CaAg2Sb2 (Cmcm) by DFT (r2SCAN) => states at Fermi level with spin-orbit coupling 0.36 per eV per atom